Compound; Space group; expt.; Method; Result
beryllium fluoride; I-43m, cubic; "BeF2 (amorphous, glass): density = 1.99 g/cm³; BeF2 (cristobalite): cohesive energy = 4.94 eV per atom"; r²SCAN; "D_calc 1.63 g/cm³; decomposition energy (negative if stable) 15 meV per atom; cohesive energy of the solid 5.34 eV per atom"
dicesium trisulfide; Cmc21, orthorhombic; density = 3.47 g/cm³; r2SCAN+rVV10; "D_calc 3.60 g/cm³; decomposition energy (negative if stable) -38 meV per atom; cohesive energy of the solid 3.18 eV per atom"
thallium yttrium iodide TlYI4; P-1, triclinic; -; r²SCAN; "D_calc 4.77 g/cm³; decomposition energy (negative if stable) 30 meV per atom; cohesive energy of the solid 3.20 eV per atom"
lead gold sulfide PbAu2S2; C2/c, monoclinic; -; r2SCAN+rVV10; "D_calc 9.17 g/cm³; decomposition energy (negative if stable) 12 meV per atom; cohesive energy of the solid 3.67 eV per atom"
lithium barium cadmium sulfide Li2Ba3Cd2S6; P-3m1, trigonal; -; r2SCAN+rVV10; "D_calc 4.14 g/cm³; cohesive energy of the solid 4.01 eV per atom"
Al3PSe3; C2221, orthorhombic; -; r²SCAN; "D_calc 3.50 g/cm³; decomposition energy (negative if stable) 5 meV per atom; cohesive energy of the solid 4.03 eV per atom"
lithium vanadium chloride LiVCl3; P-31m, trigonal; -; r2SCAN+U+rVV10; "D_calc 2.77 g/cm³; decomposition energy (negative if stable) 34 meV per atom"
yttrium cobalt telluride YCoTe; F-43m, cubic; -; r²SCAN; "D_calc 7.44 g/cm³; cohesive energy of the solid 4.42 eV per atom"
niobium technetium antimonide Nb4TcSb; P3m1, trigonal; -; PBEsol; "D_calc 9.46 g/cm³; total DOS at the Fermi energy 0.69 per eV per atom"
cesium iron gallium sulfide Cs2FeGaS4; C2, monoclinic; -; r2SCAN+rVV10; "D_calc 3.62 g/cm³; cohesive energy of the solid 3.86 eV per atom"
RbYS2; R-3m; -; r²SCAN; "D_calc 3.61 g/cm³; decomposition energy (negative if stable) -200 meV per atom; cohesive energy of the solid 4.85 eV per atom"
intermetallic Li2NiCu3; R-3m, rhombohedral; -; r²SCAN; "D_calc 5.62 g/cm³; cohesive energy of the solid 3.26 eV per atom; total DOS at the Fermi energy 0.337 per eV per atom"
AlPN2; Pmn21, orthorhombic; -; r²SCAN; "D_calc 2.77 g/cm³; decomposition energy (negative if stable) 197 meV per atom; cohesive energy of the solid 4.93 eV per atom"
CoAsO4; Cmmm, orthorhombic; -; r²SCAN; "D_calc 6.17 g/cm³; cohesive energy of the solid 4.42 eV per atom"
silver palladium bromide Ag2PdBr6; R-3, rhombohedral; -; rev-vdW-DF2; "D_calc 5.73 g/cm³; decomposition energy (negative if stable) -18 meV per atom"
Cu2SiTe2S; Cc, monoclinic; -; r2SCAN+rVV10; "D_calc 5.41 g/cm³; cohesive energy of the solid 3.75 eV per atom"
intermetallic IrAu3Be2; P4/mmm, tetragonal; -; r²SCAN; "D_calc 16.18 g/cm³; cohesive energy of the solid 4.48 eV per atom; total DOS at the Fermi energy 0.20 per eV per atom"
ordered InTe0.5Se0.5; Pmn21, orthorhombic; -; PBE; "D_calc 5.722 g/cm³; average nearest-neighbor distance 2.749 angstrom; lattice parameter a 4.346 angstrom; b lattice parameter 5.098 angstrom; lattice parameter c 11.43 angstrom; Se–neighbour distance averaged over the 3 closest atoms 2.731 angstrom"
RbYb2Br5; I4/mcm; -; r2SCAN+rVV10; "D_calc 5.89 g/cm³; decomposition energy (negative if stable) 20 meV per atom; cohesive energy of the solid 3.73 eV per atom"
monoclinic GaAlO3; C2/m, monoclinic; -; r²SCAN; "D_calc 4.89 g/cm³; decomposition energy (negative if stable) 2 meV per atom; cohesive energy of the solid 5.69 eV per atom"
intermetallic LaMg2Hg; Fm-3m, cubic; -; r²SCAN; "D_calc 6.67 g/cm³; cohesive energy of the solid 2.17 eV per atom; total DOS at the Fermi energy 0.41 per eV per atom"
SrMg2Pt3; P6/mmm; -; PBEsol; "D_calc 10.46 g/cm³; total DOS at the Fermi energy 0.43 per eV per atom"
lithium gold antimonide Li2AuSb; F-43m, cubic; -; r²SCAN; "D_calc 7.85 g/cm³; decomposition energy (negative if stable) 5 meV per atom; cohesive energy of the solid 2.86 eV per atom; total DOS at the Fermi energy 0.05 per eV per atom"
cobalt dioxide; P-4m2, tetragonal; -; r2SCAN+U; "D_calc 2.25 g/cm³; decomposition energy (negative if stable) 504 meV per atom"
intermetallic ZrHgZn; P63/mmc, hexagonal; -; r²SCAN; "D_calc 10.42 g/cm³; decomposition energy (negative if stable) 19 meV per atom; cohesive energy of the solid 2.78 eV per atom; total DOS at the Fermi energy 0.69 per eV per atom"
cesium potassium thorium phosphide Cs3K2ThP3; C2/m, monoclinic; -; r²SCAN; "D_calc 3.73 g/cm³; decomposition energy (negative if stable) -31 meV per atom; cohesive energy of the solid 2.91 eV per atom"
EuBeSi; P63/mmc; -; r²SCAN; "D_calc 5.33 g/cm³; cohesive energy of the solid 4.01 eV per atom; total DOS at the Fermi energy 0.84 per eV per atom"
hafnium nickel rhodium boride HfNi3Rh3B3; P63mc, hexagonal; -; r²SCAN; "D_calc 10.40 g/cm³; cohesive energy of the solid 6.01 eV per atom; total DOS at the Fermi energy 0.535 per eV per atom"
rubidium thulium oxide RbTmO2; R-3m, rhombohedral; -; PBE; "D_calc 7.06 g/cm³; decomposition energy (negative if stable) -70 meV per atom"
Na2PdTe; Cmcm; -; r²SCAN; "D_calc 4.78 g/cm³; cohesive energy of the solid 2.88 eV per atom"
Tl2GeTe5; I4/mcm, tetragonal; Tl2GeTe5 (tetragonal, P4/mbm): density = 7.34 g/cm³ (X-ray density); PBE; "D_calc 6.78 g/cm³; decomposition energy (negative if stable) 15 meV per atom; cohesive energy of the solid 2.62 eV per atom; total DOS at the Fermi energy 0.12 per eV per atom"
intermetallic Li2IrTl; Fm-3m, cubic; -; r²SCAN; "D_calc 11.80 g/cm³; decomposition energy (negative if stable) 208 meV per atom; cohesive energy of the solid 3.15 eV per atom; total DOS at the Fermi energy 0.28 per eV per atom"